Computed values

Calculations on M'-DyTaO4 with DFT (r2SCAN) yield a density of 9.24 g/cm³ and an energy above competing phases of -71 meV/atom.